First-principles data

According to the study of adsorption in BEEF-vdW (on RPBE's structures), the (01-11) facet of silver subfluoride (Ag₂F) has a spread of the adsorption energy of O over BEEF-vdW's ensemble of 0.31 eV, a spread of the adsorption energy of OOH over BEEF-vdW's ensemble of 0.38 eV and a spread of the adsorption energy of O less that of OOH over BEEF-vdW's ensemble of 0.20 eV.